First-principles data

Ni3Zn2Ga (P4/mmm, #123) | DFT (r2SCAN) | absolute value of eQV_zz/h at the gallium nucleus: 11.1 MHz | highest nuclear quadrupole resonance frequency of gallium: 5.53 MHz
Y2SnTe4 (C2/m, #12) | r2SCAN+rVV10 and r2SCAN | wavenumber of the most intense infrared band: 137 cm-1 | IR intensity of the most intense mode: 710 km/mol | combined IR intensity of all vibrational modes: 2644 km/mol | highest longitudinal-optic (LO) polar mode frequency: 196 cm-1
SrAlGeF (P4/nmm, #129) | HSE06 with spin–orbit coupling | intrinsic σ/τ at 300 K: 15 ×10¹⁸ per Ω m s | intrinsic σ/τ at 600 K: 21 ×10¹⁸ per Ω m s | intrinsic σ/τ at 900 K: 26 ×10¹⁸ per Ω m s
InCrF6 (R-3, #148) | r2SCAN+U | average volume of indium atoms by Bader partitioning: 11.1 Å3 | average volume of chromium atoms by Bader partitioning: 7.4 Å3 | average volume of fluorine atoms by Bader partitioning: 14.3 Å3
GeNb3S6 (P63/mcm), Ge and Nb on each other's sites, charge: 0 | DFT (r2SCAN) | total energy change on exchanging the positions of two nearby atoms: 2.74 eV
Ti5CuBi3 (P63/mcm, #193) | DFT (r2SCAN) | plasma frequency: 2.49 eV | RMS Fermi velocity: 2.92 ×10⁵ m/s | ρλ: 23.8 ×10⁻¹⁶ Ω m² | lowest free-carrier plasma energy: 2.14 eV | maximum plasma energy ħω_p: 3.08 eV | resistivity scaling figure of merit ρλ for the best axis: 15.6 ×10⁻¹⁶ Ω m²
Pd8Bi2Sb (C2/m, #12) | DFT (r2SCAN) | density of electronic states at εF: 0.42 per eV per atom
RbKCaH4 (I4mm, #107), sheared by +5.4% between the [001] and [100] axes | DFT (r2SCAN) | lowest q = 0 optical phonon frequency ν_opt (minus sign if imaginary): 66.40 cm-1 | ε∞ (isotropic average): 2.764 | mean long-wavelength refractive index: 1.663